{"formula": "GaPrLi2S4", "sg": "I-42m", "xc": "r²SCAN", "unit-cell volume (Z = 2) [Å³]": 315.8}
{"formula": "Co5Ge", "sg": "P2/m", "xc": "r²SCAN", "unit-cell volume (Z = 1) [Å³]": 67.88}
{"formula": "Y2OSe2", "sg": "C2/m", "xc": "r²SCAN", "unit-cell volume (Z = 4) [Å³]": 488.2, "volume per atom [Å³]": 24.41}
{"formula": "CoFeCuGe2", "sg": "Pmma", "xc": "PET-OMat-S (machine-learned potential)", "unit-cell volume (Z = 2) [Å³]": 130.3}
{"formula": "Hf3Se", "sg": "Cmcm", "xc": "SevenNet-0 (machine-learned potential)", "remark": "doubtful: it relaxed to a cell whose proportions differ from the given one's by over 8%", "unit-cell volume [Å³]": 334.7, "number of atoms in the cell": 16, "volume per atom [Å³]": 20.92}
{"formula": "BaMg2AuZn", "sg": "I4mm", "xc": "HSEsol+SOC", "unit-cell volume (Z = 2) [Å³]": 250.7, "volume per atom [Å³]": 25.07}
{"formula": "Zn2PdCaGe", "sg": "Imm2", "xc": "r²SCAN", "unit-cell volume [Å³]": 185.6, "number of atoms in the cell": 10}
{"formula": "Zr7Hf8BiO32", "sg": "Cmm2", "xc": "r²SCAN", "unit-cell volume [Å³]": 2185, "number of atoms in the cell": 192}
{"formula": "NbGeH", "sg": "P-6m2", "xc": "r²SCAN", "unit-cell volume [Å³]": 36.99, "number of atoms in the cell": 3, "volume per atom [Å³]": 12.33}
{"formula": "SnAl4", "sg": "I4/m", "xc": "TPSS", "unit-cell volume [Å³]": 184.6, "number of atoms in the cell": 10}
{"formula": "Cd3Sr", "sg": "Cmcm", "xc": "r²SCAN", "unit-cell volume [Å³]": 426.7, "number of atoms in the cell": 16}
{"formula": "CaGeAs2O8", "sg": "C2/m", "xc": "r2SCAN+D3(BJ)", "unit-cell volume (Z = 2) [Å³]": 292.7}
{"formula": "HfTiBr8", "sg": "P2", "xc": "PBE+D3(BJ)", "unit-cell volume (10 atoms) [Å³]": 307.6}
{"formula": "Ta2MgLi2O7", "sg": "I4/mmm", "xc": "MACE-MPA-0+D3(BJ) (machine-learned potential)", "unit-cell volume [Å³]": 282.2, "number of atoms in the cell": 24}
{"formula": "Co5Ir5Ru2", "sg": "P3m1", "xc": "r²SCAN", "remark": "doubtful", "unit-cell volume (Z = 1) [Å³]": 155.2}
{"formula": "Co5O8", "sg": "C2/m", "xc": "r2SCAN+U", "unit-cell volume [Å³]": 264.2, "number of formula units Z": 2}